First-principles data

V2O in P-3m1, No. 164 was studied in DFT (LDA), where its volume of the conventional unit cell equals 29.81 Å³ and its number of formula units Z equals 1.
Within MACE-MPA-0 (machine-learned potential), GaMnNbC in P-6m2, No. 187 is found to have a volume of the conventional unit cell (Z = 2) of 100.9 Å³ and a volume per atom of 12.61 Å³.